{"formula": "MoO6Ta2", "sg": "P4_2/mnm", "xc": "r²SCAN+U", "total spin moment per formula unit [μB]": 0.00}
{"formula": "Co4Hf3Nb2V3", "sg": "I4/mmm", "xc": "GGA-PBEsol", "remark": "another spin order may be lower", "total spin moment per formula unit [μB]": 1.98}
{"formula": "Co2CuIn", "sg": "P4/mmm", "xc": "r2SCAN meta-GGA", "remark": "another spin order may be lower", "total spin moment per formula unit [μB]": 3.42}
{"formula": "N10Si3Sn2Zn5", "sg": "I-4", "xc": "r²SCAN+rVV10", "total spin moment per formula unit [μB]": 0.00}